Simulation summary

Calculations on NiCr$_2$O$_7$ (nickel dichromate) (space group No. 5) (element: Li) with r2SCAN+U yield an average Li intercalation voltage of 3.42 V and a Li insertion capacity of 95 mAh/g.